Calculated properties

Q: What does r²SCAN give for Sc3HfCu4 (R-3m, rhombohedral)?
A: The wavelength of the reflectance dip is 460 nm and the reflectivity at the dip is 31 %.